## monoclinic CaLaFeCrO6 (Pc)
r²SCAN results
conventional cell volume: 226.4 Å³
number of formula units Z: 2

## Ni
EAM (force field) results
conventional cell volume: 43.61 Å³
number of atoms in the cell: 4

## tetragonal Fe4ZnB4 (P-4m2)
r²SCAN results
conventional cell volume: 156.8 Å³
number of formula units Z: 2
volume per atom: 8.710 Å³

## orthorhombic TiPt6Cu5 (Cmmm)
r²SCAN results
conventional cell volume: 329.3 Å³
number of atoms in the cell: 24
volume per atom: 13.72 Å³

## monoclinic Rb7Li5Cd3Mn2Fe2Se14 (C2)
r²SCAN+rVV10 results
conventional cell volume (Z = 2): 1740 Å³
volume per atom: 26.36 Å³

## triclinic LiBiV4O12 (P-1)
LAK results
conventional cell volume (Z = 1): 219.5 Å³

## monoclinic Mo4Re (C2/m)
MACE-MPA-0 (machine-learned potential) results
conventional cell volume (10 atoms): 155.0 Å³

## cubic Au3Zn4 (I-43d)
GGA-PBE results
conventional cell volume: 480.5 Å³
number of atoms in the cell: 28

## alpha-ZrSi (Pnma)
PET-MAD-S 1.6 (machine-learned potential) results
conventional cell volume: 141.6 Å³
number of atoms in the cell: 8

## tetragonal LuGeS (P4/nmm)
AM05+U results
conventional cell volume: 114.8 Å³
number of atoms in the cell: 6
volume per atom: 19.14 Å³

## cubic NaRbKAs (F-43m)
HSE results
conventional cell volume: 543.1 Å³
number of atoms in the cell: 16
volume per atom: 33.94 Å³

## tetragonal GaAlSb2 (P-4m2)
r²SCAN+rVV10 results
conventional cell volume: 115.3 Å³
number of atoms in the cell: 4

## SrCaAu2P2 (Imm2)
PET-OMat-S (machine-learned potential) results
conventional cell volume: 538.9 Å³
number of atoms in the cell: 24

## La6Mg2Ag (C2/m)
r²SCAN results
conventional cell volume: 586.4 Å³
number of formula units Z: 2

## monoclinic Te2PtS6 (C2/m)
HSE06+D3(BJ) results
conventional cell volume: 404.2 Å³
number of formula units Z: 2

## face-centered cubic Ar
r²SCAN+D4 results
conventional cell volume (4 atoms): 150.3 Å³
volume per atom: 37.56 Å³